Calculated properties

| compound | space group | functional | result |
|---|---|---|---|
| Dy3Mn2B3C3 | P63/m | DFT-PBE | cell volume (Z = 2) 291.7 Å³ |
| TlCl2Br | Cm | PBEsol+D3(BJ) | cell volume 444.4 Å³; number of formula units Z 4 |
| RhCdCuF6 | P4_2nm | DFT-r2SCAN | unit-cell volume 237.8 Å³; number of atoms in the cell 18; volume per atom 13.21 Å³ |
| WNb5C3N3 | P3m1 | DFT (LDA) | unit-cell volume 124.6 Å³; number of formula units Z 1 |
| Sc2Sb2SeS | P4mm | PET-OMAD-S (machine-learned potential) | unit cell volume (6 atoms) 130.2 Å³; volume per atom 21.69 Å³ |
| Pt3Nb | I4/mmm | DFT-PBEsol | volume of the conventional unit cell (8 atoms) 123.0 Å³ |
| cubic rubidium hexafluoromanganate(IV) | - | PET-OMat-S+D3(BJ) (machine-learned potential) | unit cell volume 630.9 Å³; number of formula units Z 4 |
| ordered TiSi0.5Ge1.5 | C2 | DFT-r2SCAN | unit cell volume (12 atoms) 184.5 Å³ |
| Al4Ru6SiGe | C2/m | PET-MAD-S 1.6 (machine-learned potential) | cell volume V 314.1 Å³; number of formula units Z 2 |
| LiSb | P4/mmm | PET-MAD-S 1.6 (machine-learned potential) | unit cell volume 43.23 Å³; number of formula units Z 1; volume per atom 21.61 Å³ |
| CdRhGe3 | I4mm | PET-OMat-S (machine-learned potential) | unit-cell volume (10 atoms) 192.1 Å³; volume per atom 19.21 Å³ |
| RuCrSr2O6 | R-3 | r2SCAN+U+rVV10 | cell volume V (hexagonal axes) 349.8 Å³; number of atoms in the cell 30; volume per atom 11.66 Å³ |
| KLaAs | Imm2 | PET-OMat-S (machine-learned potential) | cell volume 383.5 Å³; number of formula units Z 4 |
| Ta2HfN | P4/nmm | DFT-PBEsol | unit cell volume 118.6 Å³; number of formula units Z 2 |
| KNa3 | P63/mmc | DFT-r2SCAN | unit cell volume (8 atoms) 373.0 Å³ |
| NpOCl2 | Immm | r2SCAN+rVV10 | volume of the conventional unit cell 190.4 Å³; number of atoms in the cell 8 |